First-principles data

| Formula | Space group | Case | Theory | Average lattice thermal conductivity at room temperature from the Boltzmann transport equation (HSE06) [W/mK] | HSE06 Boltzmann-transport lattice thermal conductivity κl along the poorest-conducting direction at room temperature [W/mK] | κL,max/κL,min at room temperature (HSE06, BTE) | Average phonon broadening relative to mode frequency at room temperature from the BTE with the HSE06 hybrid functional [%] | Relative coherence contribution to the lattice thermal conductivity at room temperature (BTE, HSE06) [%] | κl,avg (HSE06, T = 300 K, grain size 20 nm) [W/mK] |
|---|---|---|---|---|---|---|---|---|---|
| BeB2O4 | Pc, #7 | temperature: 300, grain: 20 | Boltzmann equation in the hybrid HSE06 | 137.25 | 117.23 | 1.36 | 0.21 | 0.15 | 19.1 |